{"formula": "In₄S₄TeSe", "sg": "Imm2, #44", "xc": "PET-OMAD-S (machine-learned potential)", "volume of the conventional unit cell [Å³]": 616.4, "number of atoms in the cell": 20, "volume per atom [Å³]": 30.82}